DFT results

[DFT-PBEsol] Pt2Ag (Cmcm) (remark: doubtful: it relaxed to a cell whose proportions differ from the given one's by over 8%): volume = 15.4 Å³/atom
[DFT-HSE06] Cs3Al2Sb3 (P21/m), Gd replacing Cs (GdCs), Wyckoff 2e, x = 0.96, y = 0.25, z = 0.6 (remark: 4f levels left out): transition level above valence band (+2/+1) = 0.52 eV, transition level below conduction band (+2/+1) = 0.73 eV, transition level above valence band (+1/0) = 0.78 eV, transition level below conduction band (+1/0) = 0.48 eV
[r2SCAN + SOC] La2NiIr4Ga3 (P-4m2): spin magnetisation = 0.06 T
[DFT-r2SCAN] CrPt2 (Fmmm): density of states within about 0.4 eV of the Fermi level = 0.646 states/eV per atom, largest spin moment on one atom = 2.913 μB